First-principles data

MgB4 [Pnma, orthorhombic] / DFT (r2SCAN) / rms displacement along one axis (B, 0 K) 5.2 pm / rms displacement along one axis (B, 300 K) 6.2 pm / rms displacement along one axis (Mg, 0 K) 5.9 pm / rms displacement along one axis (Mg, 300 K) 9.5 pm
zinc-blende BeS [F-43m] / DFT (r2SCAN) / rms displacement along one axis (Be, 0 K) 6.6 pm / rms displacement along one axis (Be, 300 K) 8.6 pm / rms displacement along one axis (S, 0 K) 4.6 pm / rms displacement along one axis (S, 300 K) 7.2 pm
Sc2TiO5 [Cmc21] / DFT (r2SCAN) / rms displacement along one axis (O, 0 K) 5.6 pm / rms displacement along one axis (O, 300 K) 8.0 pm / rms displacement along one axis (Sc, 0 K) 3.9 pm / rms displacement along one axis (Sc, 300 K) 6.3 pm / rms displacement along one axis (Ti, 0 K) 3.8 pm / rms displacement along one axis (Ti, 300 K) 6.2 pm